Calculated properties

C₃H₅N₇O₅ (P2₁, no. 4) by HSE06 => calculated band gap E_g 4.64 eV